DFT results

r2SCAN meta-GGA predicts that ordered Mg1.5Zn4.5Ga (space group Immm) has an average QTAIM atomic volume of Mg of 6.6 Å^3, an average QTAIM atomic volume of Zn of 18.9 Å^3 and an average QTAIM atomic volume of Ga of 19.3 Å^3.
r2SCAN+rVV10 gives Bi3Y4 (space group I-43d) an average QTAIM atomic volume of Y of 19.0 Å^3 and an average QTAIM atomic volume of Bi of 43.1 Å^3.
r2SCAN meta-GGA gives Au3PdCa3 (space group C2/m) an average QTAIM atomic volume of Ca of 14.3 Å^3, an average QTAIM atomic volume of Pd of 24.5 Å^3 and an average QTAIM atomic volume of Au of 32.6 Å^3.
r2SCAN+rVV10 gives Li3NaCs2As2 (space group Pm) an average QTAIM atomic volume of Cs of 43.4 Å^3, an average QTAIM atomic volume of Na of 10.6 Å^3, an average QTAIM atomic volume of Li of 4.3 Å^3 and an average QTAIM atomic volume of As of 57.1 Å^3.